Calculated properties

Crystal  Symmetry  Functional  Result  lab value
tetragonal B1 Nb4 Zn1  No. 124  r²SCAN  formation energy relative to the convex hull 51 meV/atom; crystal binding energy relative to isolated atoms 5.87 eV/atom; DOS at the Fermi level 0.71 per eV per atom; unenhanced Sommerfeld coefficient γ 10.08 mJ/(mol K²); volumetric mass density 8.12 g/cm³  -
orthorhombic Ga5 Sr1 Zn2  No. 71  r²SCAN  formation energy relative to the convex hull 88 meV/atom; crystal binding energy relative to isolated atoms 2.59 eV/atom; DOS at the Fermi level 0.22 per eV per atom; unenhanced Sommerfeld coefficient γ 4.16 mJ/(mol K²); volumetric mass density 6.07 g/cm³  -
hexagonal Nb3 S4  No. 176  r²SCAN  formation energy relative to the convex hull 0.0 meV/atom; crystal binding energy relative to isolated atoms 5.75 eV/atom; DOS at the Fermi level 0.48 per eV per atom; unenhanced Sommerfeld coefficient γ 7.91 mJ/(mol K²); volumetric mass density 4.95 g/cm³  Sommerfeld coefficient 13.58 mJ/(mol K²)
monoclinic Ir1 La4 Sn1  No. 11  r²SCAN  formation energy relative to the convex hull 66 meV/atom; crystal binding energy relative to isolated atoms 5.03 eV/atom; DOS at the Fermi level 0.72 per eV per atom; unenhanced Sommerfeld coefficient γ 10.14 mJ/(mol K²); volumetric mass density 7.35 g/cm³; heat of formation with spin-orbit effects included -0.673 eV/atom  -
tetragonal Al1 Hf1 Ru1 Sc1  No. 99  r²SCAN  formation energy relative to the convex hull 52 meV/atom; crystal binding energy relative to isolated atoms 5.69 eV/atom; DOS at the Fermi level 0.33 per eV per atom; unenhanced Sommerfeld coefficient γ 3.12 mJ/(mol K²); volumetric mass density 8.22 g/cm³; heat of formation with spin-orbit effects included -0.622 eV/atom  -
tetragonal Ge1 Rh5 Zn4  No. 123  r²SCAN  formation energy relative to the convex hull 60 meV/atom; crystal binding energy relative to isolated atoms 4.18 eV/atom; DOS at the Fermi level 0.33 per eV per atom; unenhanced Sommerfeld coefficient γ 7.9 mJ/(mol K²); volumetric mass density 10.53 g/cm³  -
tetragonal Al1 Ge4 Sr2 Zn3  No. 115  r²SCAN  formation energy relative to the convex hull 27 meV/atom; crystal binding energy relative to isolated atoms 3.12 eV/atom; DOS at the Fermi level 0.15 per eV per atom; unenhanced Sommerfeld coefficient γ 3.6 mJ/(mol K²); volumetric mass density 5.56 g/cm³  -
orthorhombic Au5 Ca1 Pd6  No. 71  r²SCAN  formation energy relative to the convex hull 18 meV/atom; crystal binding energy relative to isolated atoms 3.93 eV/atom; DOS at the Fermi level 0.31 per eV per atom; unenhanced Sommerfeld coefficient γ 8.8 mJ/(mol K²); volumetric mass density 13.75 g/cm³; heat of formation with spin-orbit effects included -0.280 eV/atom  -
tetragonal Ca2 Mg1 O1 Sc1  No. 123  r²SCAN  formation energy relative to the convex hull 104 meV/atom; crystal binding energy relative to isolated atoms 3.78 eV/atom; DOS at the Fermi level 0.45 per eV per atom; unenhanced Sommerfeld coefficient γ 5.25 mJ/(mol K²); volumetric mass density 2.42 g/cm³  -
monoclinic S1 Sc4 Se2 Si1  No. 10  r²SCAN  formation energy relative to the convex hull 13 meV/atom; crystal binding energy relative to isolated atoms 5.28 eV/atom; DOS at the Fermi level 0.38 per eV per atom; unenhanced Sommerfeld coefficient γ 7.20 mJ/(mol K²); volumetric mass density 4.17 g/cm³  -
hexagonal Ca1 Ge1 Zn1  No. 194  r²SCAN  formation energy relative to the convex hull 0.0 meV/atom; crystal binding energy relative to isolated atoms 3.10 eV/atom; DOS at the Fermi level 0.10 per eV per atom; unenhanced Sommerfeld coefficient γ 0.69 mJ/(mol K²); volumetric mass density 4.56 g/cm³  -
monoclinic P1 Si1 Te2 Y4  No. 10  r²SCAN+rVV10  formation energy relative to the convex hull 1 meV/atom; crystal binding energy relative to isolated atoms 5.42 eV/atom; DOS at the Fermi level 0.28 per eV per atom; unenhanced Sommerfeld coefficient γ 5.20 mJ/(mol K²); volumetric mass density 5.26 g/cm³; heat of formation with spin-orbit effects included -1.577 eV/atom  -
monoclinic Mg8 Ni1 Zn2  No. 12  r²SCAN  formation energy relative to the convex hull 66 meV/atom; crystal binding energy relative to isolated atoms 1.97 eV/atom; DOS at the Fermi level 0.32 per eV per atom; unenhanced Sommerfeld coefficient γ 8.1 mJ/(mol K²); volumetric mass density 3.04 g/cm³  -
Ni4Pt5  I4/mmm  r²SCAN  formation energy relative to the convex hull 52 meV/atom; crystal binding energy relative to isolated atoms 5.30 eV/atom; DOS at the Fermi level 0.67 per eV per atom; unenhanced Sommerfeld coefficient γ 14.13 mJ/(mol K²); volumetric mass density 16.48 g/cm³; heat of formation with spin-orbit effects included -0.068 eV/atom  -
hexagonal C2 P1 Sn1 Zr4  No. 187  r²SCAN  formation energy relative to the convex hull 33 meV/atom; crystal binding energy relative to isolated atoms 6.65 eV/atom; DOS at the Fermi level 0.26 per eV per atom; unenhanced Sommerfeld coefficient γ 4.96 mJ/(mol K²); volumetric mass density 6.58 g/cm³; heat of formation with spin-orbit effects included -1.070 eV/atom  -
monoclinic O1 Sc3 Y1  No. 14  r²SCAN  formation energy relative to the convex hull 79 meV/atom; crystal binding energy relative to isolated atoms 5.02 eV/atom; DOS at the Fermi level 0.64 per eV per atom; unenhanced Sommerfeld coefficient γ 7.55 mJ/(mol K²); volumetric mass density 3.85 g/cm³  -